Calculated properties

| Formula | Symmetry | System | Theory | Strain at the best simple match to TiN(111) [%] | Strain at the best match to TiN(111) that keeps its symmetry [%] | Strain at the best simple match to TiN(111) that keeps its symmetry [%] | Smallest cell that fits TiN(111) within 2% [Å²] | Strain energy on TiN(111) [meV per atom] |
|---|---|---|---|---|---|---|---|---|
| W3Re2B4C3 | P3m1 | substrate: TiN(111) | r2SCAN | 2.9 | 2.9 | 2.9 | 93 | 45.1 |